Simulation summary

According to r2SCAN meta-GGA, TiP2 (titanium diphosphide) (Pnma, #62) has a formation energy of -0.88 eV/atom. At the r2SCAN meta-GGA level, F4Li2Pb (I422, #97) shows a formation energy of -2.79 eV/atom. At the r²SCAN+rVV10 level, CsPO2F2 (I41md) shows a formation energy of -2.73 eV/atom. According to vdW-DF-cx, Cl2CsHI2 (C2/m, #12) has a formation energy of -0.91 eV/atom.